Computed values

lithium zirconium nitride (Li₂ZrN₂) (space group P3̄m1, no. 164); DFT-r2SCAN; electric field gradient Vzz at Li: 0.009 ×10²¹ V/m²; asymmetry parameter η of the Li EFG tensor: 0.00; magnitude of the Li quadrupole coupling constant: 0.0085 MHz; max. NQR freq. (Li): 0.0042 MHz; electric field gradient Vzz at Zr: 2.42 ×10²¹ V/m²; asymmetry parameter η of the Zr EFG tensor: 0.00
Y3GaO (space group Cmcm); DFT-r2SCAN; electric field gradient Vzz at Ga: 8.11 ×10²¹ V/m²; asymmetry parameter η of the Ga EFG tensor: 0.39; magnitude of the Ga quadrupole coupling constant: 33.5 MHz; max. NQR freq. (Ga): 17.2 MHz; electric field gradient Vzz at O: 1.15 ×10²¹ V/m²; asymmetry parameter η of the O EFG tensor: 0.17